DFT results

Compound, Symmetry, Method, Real relative permittivity (n² − k²) at 633 nm, Imaginary part of the dielectric function at 633 nm
NiPTa, P2_1/m, DFT (r2SCAN), 7.3, 18
Al2CaIrPt, P4/nmm, DFT (r2SCAN), -7.0, 23
BaSn2YbZn2, P-3m1, DFT (r2SCAN), 10, 22
Cu2Yb, Imma, DFT (r2SCAN), -8.4, 16
Sr2Pd3AgSn4, P-4m2, DFT (r2SCAN), -11, 9.0
Mg3Pt2, C2/m, DFT (r2SCAN), -14, 13
Cu10Zn, C2/m, DFT (r2SCAN), -11, 6.1
Pt4Sc3Si4, Immm, DFT (r2SCAN), 12, 21
Hf2N6Sc3Ti, C2/m, DFT (r2SCAN), -4.6, 2.2
AlLa2Sn2, C2/m, DFT (r2SCAN), 4.5, 20
Th3Al2, P4/mbm, DFT (r2SCAN), -13, 28
YRu2Ga3, Cmcm, DFT (r2SCAN), -6.4, 17
Ag2RuSc8, C2/m, DFT (r2SCAN), 1.9, 17
La6O5N, C2/m, DFT (r2SCAN), -5.1, 2.0
PtScSn, P-62c, DFT (r2SCAN), 9.4, 22
Ag2AsBiTe4, P2/m, r2SCAN+rVV10, -8.9, 75
Al3BaIr, Imma, DFT (r2SCAN), 8.6, 18
Sr2PtCuIn4, Amm2, DFT (r2SCAN), -2.6, 17
LaSrZn4, Pmmm, DFT (r2SCAN), -9.1, 8.7
CuZn2, Cmcm, DFT (r2SCAN), -6.1, 6.6
Au2Ca2La, Pmmn, DFT (r2SCAN), -10, 14
N2Nb3, R-3c, DFT (r2SCAN), 1.6, 25
Ca2RhGa2, C2/m, DFT (r2SCAN), -4.9, 16
GaGe4Ni3Y2, P-4m2, DFT (r2SCAN), 3.1, 19
vanadium diselenide, R-3m, r2SCAN+rVV10, 0.09, 12
NiRh7, Fm-3m, DFT (r2SCAN), -36, 29
CoCuP, P4/nmm, DFT (r2SCAN), -3.1, 16
Au2Zn, P6_3/mmc, DFT (r2SCAN), -18, 11
Pt2RhTa3, P4/mmm, DFT (r2SCAN), -2.3, 32
Ba6O8U, Fm-3m, r2SCAN+U, 1.8, 0.89
S4Ti3, P6_3/m, DFT (r2SCAN), 1.1, 9.3
Ca2In2LaMg2, R-3m, DFT (r2SCAN), 0.42, 18